DFT results

tetragonal Al2GaSc2 [P4/mbm] was studied in r2SCAN, where its avg. Im ε_inter for λ from 800 to 2500 nm equals 36.

hexagonal Al9FeMg3Si5 [P-62m] was studied in r2SCAN, where its avg. Im ε_inter for λ from 800 to 2500 nm equals 44.

Within r2SCAN, orthorhombic AgPdHf [Cmcm] is found to have an avg. Im ε_inter for λ from 800 to 2500 nm of 11.

tetragonal Ga2La4O [I4/mmm] was studied in r2SCAN, where its avg. Im ε_inter for λ from 800 to 2500 nm equals 30.